{"compound": "ScIrZnGa", "space_group": "F-43m, cubic", "method": "r²SCAN", "net magnetic moment [μB per atom]": 0.00}
{"compound": "Rb3La2InO6", "space_group": "C2/m", "method": "r²SCAN", "energy above hull [meV/atom]": 52, "cohesive energy [eV/atom]": 4.87, "density [g/cm³]": 5.63}
{"compound": "Sr3Si2As4", "space_group": "C2/c, monoclinic", "method": "r²SCAN+rVV10", "rms displacement along one axis at 298 K (Sr) [Å]": 0.103, "rms displacement along one axis at 298 K (Si) [Å]": 0.088, "rms displacement along one axis at 298 K (As) [Å]": 0.093}
{"compound": "tetragonal ZnCN2(110) covered by rhombohedral CuAlO2(01-12)", "method": "r²SCAN+rVV10 with HSE06 band edges", "valence offset (film less substrate) [eV]": 1.26, "conduction offset (film less substrate) [eV]": -0.165}
{"compound": "Mo15Ru", "space_group": "Pm-3m, cubic", "system": "in the unit cell of Ta15Ru", "method": "PBEsol+DMFT", "largest lasting moment of a d shell in the paramagnet [μB]": 0.271, "largest instantaneous moment of a d shell [μB]": 1.796, "mass enhancement of the quasiparticles": 1.164}
{"compound": "La5TlSe3S", "space_group": "Cm", "method": "SOGGA", "volume [Å³ per atom]": 27.6}
{"compound": "SrAlH5", "space_group": "Pbcm, orthorhombic", "method": "r²SCAN", "mean Bader basin volume (Sr) [Å³]": 17.9, "mean Bader basin volume (Al) [Å³]": 4.5, "mean Bader basin volume (H) [Å³]": 10.0}
{"compound": "YTaPt2Sn2", "space_group": "Pmn21, orthorhombic", "method": "r²SCAN", "mean Bader charge (Y) [e]": 1.73, "mean Bader charge (Ta) [e]": 1.56, "mean Bader charge (Pt) [e]": -1.82, "mean Bader charge (Sn) [e]": 0.17}